Simulation summary

In2AlSb2As (P3m1) was studied in DFT-LDA, where its volume of the unit cell (Z = 1) equals 178.8 Å³. Within DFT (PBEsol), Zn2Hg3Te5 (I-4m2) is found to have a volume of the unit cell (20 atoms) of 636.6 Å³. SnCSi (Cm) was studied in DFT (PBE), where its volume of the unit cell equals 222.8 Å³, its number of formula units Z equals 4 and its volume per atom equals 18.57 Å³. Within r2SCAN meta-GGA, YbSn (P4/mmm) is found to have a volume of the unit cell (Z = 1) of 52.80 Å³. CaZn7Ta8O28 (C2) was studied in r2SCANh, where its volume of the unit cell equals 1167 Å³, its number of formula units Z equals 2 and its volume per atom equals 13.26 Å³. InGa2PAs2 (P3m1) was studied in PET-OMat-S (machine-learned potential), where its volume of the unit cell (Z = 1) equals 148.2 Å³ and its volume per atom equals 24.70 Å³. Within DFT-LDA, MgPdF6 (Pn-3) is found to have a volume of the unit cell of 387.5 Å³, a number of formula units Z of 4 and a volume per atom of 12.11 Å³. HfVO4 (P2/c) was studied in r2SCAN+U, where its volume of the unit cell equals 123.4 Å³ and its number of atoms in the cell equals 12. HfNb2Mo2 (Cmcm) was studied in r2SCAN meta-GGA, where its volume of the unit cell (20 atoms) equals 352.0 Å³ and its volume per atom equals 17.60 Å³. fcc Tc was studied in MACE-MPA-0 (machine-learned potential), where its volume of the unit cell equals 58.76 Å³, its number of atoms in the cell equals 4 and its volume per atom equals 14.69 Å³. Within r2SCAN meta-GGA, Cu5In (C2/m) is found to have a volume of the unit cell of 156.7 Å³ and a number of formula units Z of 2. monoclinic InNbO4 was studied in HSE12s+SOC, where its volume of the unit cell equals 142.1 Å³ and its number of atoms in the cell equals 12. Within GFN1-xTB (tight binding), InGaAl8As10 (Cm) is found to have a volume of the unit cell (40 atoms) of 890.1 Å³ and a volume per atom of 22.25 Å³. Within r2SCAN meta-GGA, Hf3Pb2C2 (C2/m) is found to have a volume of the unit cell (Z = 2) of 262.5 Å³. Within r2SCAN meta-GGA, Au5BO4 (P1) is found to have a volume of the unit cell (80 atoms) of 1164 Å³. Within SOGGA11, ReTiB2 (Amm2) is found to have a volume of the unit cell (8 atoms) of 83.21 Å³. Within r2SCAN+rVV10, Na5MgSnSb (R3m) is found to have a volume of the unit cell (hexagonal axes, Z = 3) of 594.2 Å³. Pb2ZnTe3 (I4/mmm) was studied in PET-MAD-S 1.6 (machine-learned potential), where its volume of the unit cell equals 382.5 Å³ and its number of formula units Z equals 2. Within r2SCAN meta-GGA, Sc2Zn (I4/mmm) is found to have a volume of the unit cell (Z = 2) of 125.2 Å³. VMoN (P4/nmm) was studied in WC, where its volume of the unit cell (6 atoms) equals 65.74 Å³. Within r2SCAN+rVV10, TaPb4Se2 (P-3m1) is found to have a volume of the unit cell (Z = 2) of 374.1 Å³. La6Zn3Cd (Amm2) was studied in r2SCAN+SOC, where its volume of the unit cell (20 atoms) equals 590.3 Å³. Within HSE06 hybrid DFT, Zn2HgTe3 (P1) is found to have a volume of the unit cell of 334.2 Å³ and a number of formula units Z of 2. Within DFT (PBEsol), Mg2CdZn3O6 (P3m1) is found to have a volume of the unit cell of 121.2 Å³, a number of formula units Z of 1 and a volume per atom of 10.10 Å³.